First-principles data

Crystal, Symmetry, Case, expt., Theory, Result
Cu6Sn5 with Pd on 4 of 12 Cu sites, -, -, -, r2SCAN, volume change on formation from the elements -6.37 %; energy of formation ΔEf -0.241 eV/atom; E(compound) − E(competing phases) -0.0034 eV/atom
Zr-Nb compound ZrNb₂, "P3̄m1, trigonal", temperature: 300, -, "self-consistent phonons (a learned potential corrected by r2SCAN+D4, on DFT's structure as the potential relaxed it when warm)", "S_vib (300 K, SCPH, r2SCAN-corrected MLIP) 114.3 J/(mol K); SCPH stabilisation temperature with a machine-learned force field corrected to the r2SCAN level 0.0 K; σ^A (300 K, SCPH, r2SCAN-corrected MLIP, no zero-point motion) 0.18"
Li-Nb-Pt compound LiNbPt₂, "P4/mmm, tetragonal", "biaxial ε∥ = -1%, (001) plane", -, PBEsol+DMFT, coefficient of the T-linear term in the electronic heat capacity 6.388 mJ/(mol K²)
zirconium palladium germanide ZrPdGe, "Pnma, orthorhombic", -, -, r2SCAN, heat capacity at 50 K and constant volume 19.5 J/(mol K); heat capacity at 100 K and constant volume 47.7 J/(mol K); heat capacity at 200 K and constant volume 66.0 J/(mol K); heat capacity at 298 K and constant volume 70.5 J/(mol K); heat capacity at 600 K and constant volume 73.8 J/(mol K); heat capacity at 1000 K and constant volume 74.4 J/(mol K)
Mn5Si3-type Zr₅Si₃, -, -, Sommerfeld coefficient 23.36 mJ/(mol K²) (low-temperature specific heat), r2SCAN, total e–ph coupling constant 0.26; relative contribution of the three lowest phonon branches to λ 8 %; SC transition temperature (Tc) 0.00 K; anisotropic Tc 0.00 K; γ (with electron-phonon mass enhancement) 8.3 mJ/(K² mol of formula units); D(EF) including both spins 0.35 per eV per atom
La-Zn-Sn compound LaZnSn, "P6₃/mmc, hexagonal", -, -, r2SCAN, ρ(300 K) 6.72 g cm⁻³; bulk modulus K0 in the static approximation 62 GPa; bulk modulus at 0 K 61 GPa; bulk modulus at 300 K 60 GPa; isobaric heat capacity at 300 K 74.1 J/(mol K); specific heat c at T = 300 K 0.230 J/(g K)
Hf-Ni-Au compound Hf₃Ni₂Au₃, "P6̄2m, hexagonal", -, -, r2SCAN, E_hull 1 meV atom⁻¹; cohesion energy 5.42 eV per atom; density of states at the Fermi level 0.60 per eV per atom; band-structure Sommerfeld coefficient γ_band 11.36 mJ/(mol K²); mass per unit volume 15.17 g cm⁻³; E_form (SOC) -0.616 eV per atom
Pu2HfH6, Immm, -, -, r2SCAN, E_hull 35 meV atom⁻¹; cohesion energy 3.55 eV per atom; density of states at the Fermi level 0.44 per eV per atom; band-structure Sommerfeld coefficient γ_band 9.36 mJ/(mol K²); mass per unit volume 11.18 g cm⁻³; E_form (SOC) -0.562 eV per atom